At the r2SCAN+D3(BJ) level, an ultrathin sheet of HgHI [No. 1] (1-layer) shows a cleaving energy of 0.09 J/m².